In₅Ge in Cmmm by DFT-r2SCAN -> net moment 0.00 μB/formula unit
SrCa₃O₄ in Cmmm by DFT-r2SCAN -> net moment 0.00 μB/formula unit
La₁₂Ni₆Au in Im3̄ by DFT-r2SCAN -> net moment 0.00 μB/formula unit
Co₂CuAu₃In₆ in P2/m by DFT-PBE (remark: doubtful; another spin order may be lower) -> net moment 1.80 μB/formula unit